DFT results

Compound & System & Method & Remark & Highest phonon wavenumber at q = 0 (without LO–TO splitting) [1/cm] \\
\hline
stannite-type SnZnAg2S4 & (110) biaxial strain, ε = +0.5% & PBEsol & without LO-TO splitting & 328 \\